Computed values

TaRu4Ga3 (I4/mmm) by r2SCAN => ε_2 at 0.5 eV excluding the intraband (Drude) term 14, ε_2 at 0.75 eV excluding the intraband (Drude) term 12, ε_2 at 1 eV excluding the intraband (Drude) term 12, ε_2 at 1.25 eV excluding the intraband (Drude) term 10, ε_2 at 1.5 eV excluding the intraband (Drude) term 13, ε_2 at 2 eV excluding the intraband (Drude) term 17